(SF3)(BF4) (P2_12_12_1, orthorhombic), element: S | BSE on r2SCAN | E_CBM − E_peak for the first S K-edge XANES peak (BSE): 7.8 eV | sulfur K-edge XANES linear dichroic signal: 0.89 Mb